Simulation summary

With r2SCAN+D3(BJ), we obtain for trigonal Zr₄S₄Se₃Te [P3m1] a volume of 24.7 Å³ per atom.
With r2SCAN+rVV10, we obtain for Y5Tl2B8 [R-3m] a volume of 14.8 Å³ per atom.